{"compound": "Fe3CoS6", "space_group": "No. 148", "method": "DFT (LDA)", "magnetization M [μB/atom]": 0.19}
{"compound": "K3Pb4Cl12", "space_group": "No. 204", "method": "r2SCAN+rVV10", "magnetization M [μB/atom]": 0.00}
{"compound": "ReC (rhenium monocarbide)", "space_group": "No. 221", "method": "DFT-r2SCAN", "magnetization M [μB/atom]": 0.00}
{"compound": "Co21NiPt2", "space_group": "Immm", "method": "rMS-RPBEl", "magnetization M [μB/atom]": 1.63}
{"compound": "Mn2GeO4 (manganese orthogermanate)", "space_group": "No. 62", "method": "r2SCAN+U", "magnetization M [μB/atom]": 0.00}
{"compound": "NaTlMoBr6", "space_group": "No. 163", "method": "r2SCAN+U+rVV10", "magnetization M [μB/atom]": 0.00}
{"compound": "Ti4Pt2C3", "space_group": "No. 166", "method": "DFT-r2SCAN", "magnetization M [μB/atom]": 0.00}
{"compound": "La4V5Si4O22", "space_group": "No. 2", "method": "r2SCAN+U", "magnetization M [μB/atom]": 0.26}
{"compound": "MgBe3TiB3P3O18", "space_group": "No. 188", "method": "DFT-HSE06", "magnetization M [μB/atom]": 0.00}
{"compound": "Ni3TeO6 (nickel orthotellurate)", "space_group": "No. 146", "method": "DFT-r2SCAN", "remark": "the magnetic order is undecided", "magnetization M [μB/atom]": 0.00}
{"compound": "La3AcCu2O8", "space_group": "P4mm", "method": "DFT-r2SCAN", "magnetization M [μB/atom]": 0.00}
{"compound": "LaCo3", "space_group": "No. 166", "method": "DFT-r2SCAN", "magnetization M [μB/atom]": 0.00}
{"compound": "V15WFe32Al16", "space_group": "No. 229", "method": "DFT-r2SCAN", "magnetization M [μB/atom]": 0.00}
{"compound": "PdNi2Ga", "space_group": "No. 123", "system": "in the unit cell of PdNi2Al", "method": "DFT-r2SCAN", "magnetization M [μB/atom]": 0.23}
{"compound": "Cu5FeRh6O13", "space_group": "No. 4", "method": "r2SCAN+U", "magnetization M [μB/atom]": 0.00}
{"compound": "ScHTe", "space_group": "No. 187", "method": "DFT-r2SCAN", "magnetization M [μB/atom]": 0.00}